First-principles data

Q: What does r²SCAN with HSE06 band edges give for a Ce-for-Sc substitution (Ce_Sc) in ReO3-type scandium fluoride?
A: The (0/+1) defect level above the top of the valence band is 4.87 eV and the (0/+1) defect level below the bottom of the conduction band is 3.92 eV.

Q: What does EV93 give for V2SSe3 (Pmm2)?
A: The DOS within ~0.4 eV of EF is 0.298 states/eV per atom, the degree of spin polarisation around EF is -21.97 % and the maximum spin magnetic moment on a single atom is 1.095 Bohr magnetons.

Task: estimate the hybrid DFT (HSE06) result for CsRbK4Br6 (C2/m) (remark: doubtful: it includes the strain energy of another functional's geometry).
Answer: mixing energy relative to CsK2Br3 and RbK2Br3 in the P-3m1 structure 1.446 meV atom⁻¹

Task: estimate the PBEsol+DMFT result for CoNi7B4 (Amm2) (+2% uniaxial strain along [001], other dimensions held).
Answer: largest screened d-shell local moment in the paramagnetic phase 0.399 Bohr magnetons, maximum equal-time d-shell moment 1.466 Bohr magnetons and m*/m_band 1.498

Q: What does r²SCAN+rVV10 give for Pu3Cl7F (Cm)?
A: The N(EF) including spin-orbit coupling is 0.70 per eV per atom.

Experimentally, Ni2SiO4 (Fd-3m) has a bulk modulus of 223 GPa (γ, spinel, powder, isothermal, assumed K' = 4.0, hydrostatic X-ray compression).
Task: estimate the r²SCAN+U result for Ni2SiO4 (Fd-3m).
Answer: bulk modulus 224 GPa

Q: What does r²SCAN+rVV10 give for DySBr (Pmmn) (for T = 600 K)?
A: The median mean free path of heat-carrying phonons is 6.2 nm, the median group velocity of heat-carrying phonons is 1.8 km/s and the τ_median of heat-conducting phonons is 3.9 ps.

Q: What does hybrid DFT (HSE06) give for the thallium lead niobium oxide Tl3PbNbO5 (Cm)?
A: The volume is 18.1 Å3/atom.

Q: What does r²SCAN+rVV10 give for the sodium thallium yttrium iodide Na2TlYI6 (R3)?
A: The formation energy is -1.35 eV atom⁻¹.

Q: What does r²SCAN+rVV10 give for the cobalt scandium telluride CoSc6Te5 (C2/m)?
A: The logarithmic derivative of the magnetic moment with respect to volume is 1.21 and the bulk modulus is 60.5 GPa.

Q: What does RPBE give for a Ta2GeC(0001) slab (P63/mmc)?
A: The DFT (RPBE) adsorption energy for O* is -2.131 eV.

Q: What does hybrid DFT (HSE06) give for a random alloy of Hf0.114Zr0.886S2 (P-3m1)?
A: The calculated Eg (with SOC) is 1.68 eV, the lowest direct bandgap Eg^dir at the computed k-points is 2.41 eV and the calculated bandgap bowing coefficient b is 0.09 eV.